DFT results

* Mo₂HgSe₄ (P3̄m1): r2SCAN cell volume V (Z = 1) 158.7 Å³
* ordered La₂BiAs₀.₅P₀.₅ (P2/m): r2SCAN+rVV10 cell volume V (8 atoms) 257.5 Å³, volume per atom 32.19 Å³
* Hf₂Ga₃Lu₄CsO₁₅ (P3): r2SCANh cell volume V (25 atoms) 379.2 Å³
* InYSe₃ (Pnma): r2SCAN+rVV10 cell volume V (Z = 4) 477.0 Å³
* PuBi₂O₄Te (P4/mmm): r2SCAN cell volume V (8 atoms) 141.9 Å³, volume per atom 17.74 Å³
* Al₂RhMn (I4/mmm): r2SCAN cell volume V 109.1 Å³, number of atoms in the cell 8
* 2H-SiC (P6₃mc): PBE cell volume V 41.97 Å³, number of formula units Z 2
* MgN₂H₆I₂ (C2/m): r2SCAN+rVV10 cell volume V 331.1 Å³, number of formula units Z 2
* FeMnGe₂ (Cmmm): r2SCAN cell volume V 355.7 Å³, number of formula units Z 6, volume per atom 14.82 Å³
* ordered Sc₄Al₀.₅In₀.₅BiN₂ (Imm2): r2SCAN cell volume V 550.0 Å³, number of atoms in the cell 32, volume per atom 17.19 Å³
* AlGaFe (Pmmm): r2SCAN cell volume V (Z = 1) 46.26 Å³
* AlMn (I4₁/amd): PET-OMat-S (machine-learned potential) cell volume V (Z = 4) 107.8 Å³, volume per atom 13.48 Å³
* ordered Li₂HfSe₂.₅S₀.₅ (Pm): PET-OMat-S (machine-learned potential) cell volume V (12 atoms) 246.2 Å³
* ordered SnS₀.₂₅Te₀.₇₅ (R3m): r2SCAN cell volume V (hexagonal axes) 768.7 Å³, number of atoms in the cell 24
* C₂H₁₂Ga₂N₂ (P2₁/c): PET-OMat-S+D3(BJ) (machine-learned potential) cell volume V (Z = 2) 344.8 Å³
* Sb₃Te₄ (P6₃/m): LDA (remark: doubtful: it relaxed to a cell whose proportions differ from the given one's by over 8%) cell volume V 429.7 Å³, number of atoms in the cell 14
* MoWN₂ (Pmm2): PBEsol cell volume V 40.08 Å³, number of formula units Z 1
* Ti2Pt2Au2InAl (P-4m2): PBEsol cell volume V 130.4 Å³, number of formula units Z 1, volume per atom 16.30 Å³
* La5Ni3Ga2Si3IF (R3m): r2SCAN+rVV10 cell volume V (hexagonal axes) 1012 Å³, number of atoms in the cell 45
* WSi (Cmmm): PBEsol cell volume V (Z = 2) 56.99 Å³, volume per atom 14.25 Å³
* Fe₃Mn (Cmmm): PBE cell volume V 90.06 Å³, number of formula units Z 2
* BiIn₂Cu₃ (Amm2): r2SCAN cell volume V (12 atoms) 235.9 Å³, volume per atom 19.66 Å³
* Ba3TaVO8 (P-3): r2SCAN cell volume V 1250 Å³, number of atoms in the cell 78
* YSrAsS (P4/mmm): r2SCAN cell volume V (4 atoms) 104.1 Å³